Calculations on Ca<sub>3</sub>Bi<sub>2</sub>Te<sub>6</sub> (space group R-3m, no. 166) with r²SCAN+rVV10 yield a 50 K vibrational entropy of 88 J/(mol K), a 100 K vibrational entropy of 217 J/(mol K), a 200 K vibrational entropy of 385 J/(mol K), a 298 K vibrational entropy of 491 J/(mol K), a 600 K vibrational entropy of 680 J/(mol K) and a 1000 K vibrational entropy of 820 J/(mol K).

With r²SCAN+rVV10, we obtain for VO2F (space group Pnma) a 50 K vibrational entropy of 5.6 J/(mol K), a 100 K vibrational entropy of 20.4 J/(mol K), a 200 K vibrational entropy of 51.6 J/(mol K), a 298 K vibrational entropy of 78.0 J/(mol K), a 600 K vibrational entropy of 135.2 J/(mol K) and a 1000 K vibrational entropy of 182.8 J/(mol K).

With r²SCAN+U, we obtain for Ni<sub>2</sub>HfSnO<sub>6</sub> (space group R3, no. 146) a 50 K vibrational entropy of 9 J/(mol K), a 100 K vibrational entropy of 40 J/(mol K), a 200 K vibrational entropy of 118 J/(mol K), a 298 K vibrational entropy of 187 J/(mol K), a 600 K vibrational entropy of 338 J/(mol K) and a 1000 K vibrational entropy of 459 J/(mol K).

Calculations on perovskite LaWN<sub>3</sub> with r2SCAN meta-GGA yield a 50 K vibrational entropy of 9.5 J/(mol K), a 100 K vibrational entropy of 32.5 J/(mol K), a 200 K vibrational entropy of 75.5 J/(mol K), a 298 K vibrational entropy of 110.5 J/(mol K), a 600 K vibrational entropy of 185.0 J/(mol K) and a 1000 K vibrational entropy of 245.5 J/(mol K).

With r²SCAN+rVV10, we obtain for spinel Y<sub>2</sub>MgSe<sub>4</sub> a 50 K vibrational entropy of 30.8 J/(mol K), a 100 K vibrational entropy of 92.4 J/(mol K), a 200 K vibrational entropy of 189.0 J/(mol K), a 298 K vibrational entropy of 253.4 J/(mol K), a 600 K vibrational entropy of 372.4 J/(mol K) and a 1000 K vibrational entropy of 460.6 J/(mol K).

Calculations on MgFeTeO<sub>6</sub> (space group P312, no. 149) with r²SCAN+U yield a 100 K vibrational entropy of 29.7 J/(mol K), a 200 K vibrational entropy of 90.0 J/(mol K), a 298 K vibrational entropy of 147.6 J/(mol K), a 600 K vibrational entropy of 278.1 J/(mol K) and a 1000 K vibrational entropy of 387.0 J/(mol K).

Calculations on ZnPtTeO<sub>6</sub> (space group P4<sub>2</sub>nm, no. 102) with r2SCAN meta-GGA yield a 50 K vibrational entropy of 7.2 J/(mol K), a 100 K vibrational entropy of 35.1 J/(mol K), a 200 K vibrational entropy of 100.8 J/(mol K), a 298 K vibrational entropy of 158.4 J/(mol K), a 600 K vibrational entropy of 289.8 J/(mol K) and a 1000 K vibrational entropy of 398.7 J/(mol K).

When As2S3 (orpiment, P21/c) is measured, the standard entropy is 164.7 J/(mol K) (single crystal, 298 K). Calculations on anorpiment (As<sub>2</sub>S<sub>3</sub>) with r²SCAN+rVV10 yield a 50 K vibrational entropy of 24.5 J/(mol K), a 100 K vibrational entropy of 60.0 J/(mol K), a 200 K vibrational entropy of 119.0 J/(mol K), a 298 K vibrational entropy of 161.5 J/(mol K), a 600 K vibrational entropy of 244.0 J/(mol K) and a 1000 K vibrational entropy of 306.5 J/(mol K).

Calculations on BiGaTeO<sub>6</sub> (space group P312, no. 149) with r2SCAN meta-GGA yield a 50 K vibrational entropy of 16.2 J/(mol K), a 100 K vibrational entropy of 50.4 J/(mol K), a 200 K vibrational entropy of 119.7 J/(mol K), a 298 K vibrational entropy of 180.9 J/(mol K), a 600 K vibrational entropy of 315.0 J/(mol K) and a 1000 K vibrational entropy of 423.9 J/(mol K).

Calculations on BaCuScSe<sub>3</sub> (space group Cmcm, no. 63) with r2SCAN meta-GGA yield a 50 K vibrational entropy of 30.6 J/(mol K), a 100 K vibrational entropy of 89.4 J/(mol K), a 200 K vibrational entropy of 176.4 J/(mol K), a 298 K vibrational entropy of 232.8 J/(mol K), a 600 K vibrational entropy of 335.4 J/(mol K) and a 1000 K vibrational entropy of 411.0 J/(mol K).

Calculations on Mn<sub>2</sub>FeGaO<sub>6</sub> (space group P1, no. 1) with r²SCAN+U yield a 50 K vibrational entropy of 6 J/(mol K), a 100 K vibrational entropy of 32 J/(mol K), a 200 K vibrational entropy of 105 J/(mol K), a 298 K vibrational entropy of 173 J/(mol K), a 600 K vibrational entropy of 323 J/(mol K) and a 1000 K vibrational entropy of 444 J/(mol K).

With r²SCAN+U, we obtain for quadruple perovskite TmCu3Fe4O12 (space group Im-3) a 50 K vibrational entropy of 28 J/(mol K), a 100 K vibrational entropy of 90 J/(mol K), a 200 K vibrational entropy of 242 J/(mol K), a 298 K vibrational entropy of 376 J/(mol K), a 600 K vibrational entropy of 676 J/(mol K) and a 1000 K vibrational entropy of 920 J/(mol K).

With r2SCAN meta-GGA, we obtain for Ba<sub>2</sub>CuO<sub>3</sub> (space group Immm, no. 71) a 50 K vibrational entropy of 16.2 J/(mol K), a 100 K vibrational entropy of 53.4 J/(mol K), a 200 K vibrational entropy of 120.6 J/(mol K), a 298 K vibrational entropy of 171.0 J/(mol K), a 600 K vibrational entropy of 268.8 J/(mol K) and a 1000 K vibrational entropy of 343.8 J/(mol K).

Calculations on K5La4Si4O16F (space group I-4) with r2SCAN meta-GGA yield a 50 K vibrational entropy of 45 J/(mol K), a 100 K vibrational entropy of 180 J/(mol K), a 200 K vibrational entropy of 447 J/(mol K), a 298 K vibrational entropy of 657 J/(mol K), a 600 K vibrational entropy of 1098 J/(mol K) and a 1000 K vibrational entropy of 1458 J/(mol K).

Calculations on Mn3GeC (space group I4/mcm) with r2SCAN meta-GGA yield a 50 K vibrational entropy of 5.5 J/(mol K), a 100 K vibrational entropy of 28.0 J/(mol K), a 200 K vibrational entropy of 78.0 J/(mol K), a 298 K vibrational entropy of 116.5 J/(mol K), a 600 K vibrational entropy of 195.5 J/(mol K) and a 1000 K vibrational entropy of 257.5 J/(mol K).

Calculations on SiAsSe (space group Pnna) with r²SCAN+rVV10 yield a 50 K vibrational entropy of 12.3 J/(mol K), a 100 K vibrational entropy of 33.0 J/(mol K), a 200 K vibrational entropy of 67.2 J/(mol K), a 298 K vibrational entropy of 92.4 J/(mol K), a 600 K vibrational entropy of 141.3 J/(mol K) and a 1000 K vibrational entropy of 178.8 J/(mol K).

With r²SCAN+rVV10, we obtain for CsPaOS2 (space group P21/m) a 50 K vibrational entropy of 33.0 J/(mol K), a 100 K vibrational entropy of 75.5 J/(mol K), a 200 K vibrational entropy of 140.0 J/(mol K), a 298 K vibrational entropy of 183.5 J/(mol K), a 600 K vibrational entropy of 265.5 J/(mol K) and a 1000 K vibrational entropy of 328.0 J/(mol K).

With r2SCAN meta-GGA, we obtain for Sr<sub>2</sub>SnS<sub>3</sub>F<sub>2</sub> (space group Pnma, no. 62) a 50 K vibrational entropy of 24.0 J/(mol K), a 100 K vibrational entropy of 80.8 J/(mol K), a 200 K vibrational entropy of 179.2 J/(mol K), a 298 K vibrational entropy of 249.6 J/(mol K), a 600 K vibrational entropy of 382.4 J/(mol K) and a 1000 K vibrational entropy of 483.2 J/(mol K).

With r2SCAN meta-GGA, we obtain for Zr<sub>3</sub>V<sub>3</sub>C (space group Fd-3m, no. 227) a 50 K vibrational entropy of 15.4 J/(mol K), a 100 K vibrational entropy of 62.3 J/(mol K), a 200 K vibrational entropy of 146.3 J/(mol K), a 298 K vibrational entropy of 206.5 J/(mol K), a 600 K vibrational entropy of 322.0 J/(mol K) and a 1000 K vibrational entropy of 409.5 J/(mol K).

With r²SCAN+U+rVV10, we obtain for FeIrBr<sub>6</sub> (space group P-31c, no. 163) a 50 K vibrational entropy of 47.2 J/(mol K), a 100 K vibrational entropy of 123.2 J/(mol K), a 200 K vibrational entropy of 237.6 J/(mol K), a 298 K vibrational entropy of 312.0 J/(mol K), a 600 K vibrational entropy of 448.0 J/(mol K) and a 1000 K vibrational entropy of 549.6 J/(mol K).

Calculations on C<sub>3</sub>H<sub>5</sub>NS<sub>2</sub> (space group P-1, no. 2) with r²SCAN+rVV10 yield a 50 K vibrational entropy of 23 J/(mol K), a 100 K vibrational entropy of 55 J/(mol K), a 200 K vibrational entropy of 103 J/(mol K), a 298 K vibrational entropy of 142 J/(mol K), a 600 K vibrational entropy of 241 J/(mol K) and a 1000 K vibrational entropy of 340 J/(mol K).

With r2SCAN meta-GGA, we obtain for Ca4TbO(BO3)3 (space group Cm) a 50 K vibrational entropy of 23 J/(mol K), a 100 K vibrational entropy of 83 J/(mol K), a 200 K vibrational entropy of 214 J/(mol K), a 298 K vibrational entropy of 326 J/(mol K), a 600 K vibrational entropy of 572 J/(mol K) and a 1000 K vibrational entropy of 783 J/(mol K).

Experiment gives Ba(BrO3)2·H2O (C2/c) a standard entropy of 288 J/(mol K) for Ba(BrO3)2(H2O) (298.15 K). With r2SCAN meta-GGA, we obtain for Ba(BrO<sub>3</sub>)<sub>2</sub>·H<sub>2</sub>O (space group C2/c, no. 15) a 50 K vibrational entropy of 42 J/(mol K), a 100 K vibrational entropy of 107 J/(mol K), a 200 K vibrational entropy of 210 J/(mol K), a 298 K vibrational entropy of 288 J/(mol K), a 600 K vibrational entropy of 452 J/(mol K) and a 1000 K vibrational entropy of 589 J/(mol K).

With r²SCAN+rVV10, we obtain for Sr<sub>6</sub>TeSe<sub>5</sub> (space group C2/m, no. 12) a 50 K vibrational entropy of 66 J/(mol K), a 100 K vibrational entropy of 197 J/(mol K), a 200 K vibrational entropy of 379 J/(mol K), a 298 K vibrational entropy of 493 J/(mol K), a 600 K vibrational entropy of 700 J/(mol K) and a 1000 K vibrational entropy of 852 J/(mol K).